Calculated properties

- FeCoNi (space group Imm2): r2SCAN density 8.70 g cm⁻³, ΔE vs. competing phases 147 meV/atom, cohesive energy per atom 4.69 eV per atom, density of states at the Fermi energy 0.75 per eV per atom
- strontium zinc iodide (Sr2Zn2I) (space group R-3m): r2SCAN+rVV10 density 4.70 g cm⁻³, cohesive energy per atom 2.54 eV per atom, density of states at the Fermi energy 0.48 per eV per atom
- KCu2IBr2 (space group P-4m2): r2SCAN density 4.60 g cm⁻³, cohesive energy per atom 2.91 eV per atom
- LiBH4 (lithium tetrahydroborate) (space group F-43m): r2SCAN+rVV10 density 0.74 g cm⁻³, ΔE vs. competing phases 63 meV/atom, cohesive energy per atom 3.19 eV per atom [measured: LiBH4 (Pnma): density = 0.67 g/cm³]
- CrAs2O7 (space group P2_1/c): r2SCAN+U density 3.91 g cm⁻³
- calcium platinum boride (Ca2Pt6B3) (space group P-6m2): r2SCAN density 13.07 g cm⁻³, cohesive energy per atom 5.87 eV per atom, density of states at the Fermi energy 0.31 per eV per atom
- Cd4Ge3Se10 (space group C2): r2SCAN+rVV10 density 5.16 g cm⁻³, ΔE vs. competing phases 17 meV/atom, cohesive energy per atom 3.11 eV per atom
- SbSeI (space group P3m1): r2SCAN+rVV10 density 5.53 g cm⁻³, ΔE vs. competing phases 47 meV/atom, cohesive energy per atom 2.64 eV per atom [measured: SbSeI (Pnma): density = 5.88 g/cm³ (298 K, X-ray)]
- ZrCl4 (zirconium(IV) chloride) (space group I4_1/amd): r2SCAN+D4 density 3.41 g cm⁻³ [measured: ZrCl4 (monoclinic, P2/c): density = 2.8 g/cm³]
- yttrium manganese iron sulfide (YMnFe4S4) (space group P2/m): r2SCAN density 5.18 g cm⁻³, ΔE vs. competing phases 311 meV/atom, cohesive energy per atom 4.46 eV per atom, density of states at the Fermi energy 0.43 per eV per atom
- FeO (ferrous oxide) (space group C2/c): r2SCAN density 5.15 g cm⁻³, ΔE vs. competing phases 173 meV/atom, cohesive energy per atom 5.02 eV per atom, density of states at the Fermi energy 0.09 per eV per atom [measured: FeO (B1, Fm-3m): density = 5.745 g/cm³; FeO (Fm-3m): cohesive energy = 932 kJ/mol, or 4.83 eV per atom (heats of formation)]
- Li2Ge3ON4 (space group Pca2_1): r2SCAN+rVV10 density 4.63 g cm⁻³, ΔE vs. competing phases 2 meV/atom, cohesive energy per atom 4.59 eV per atom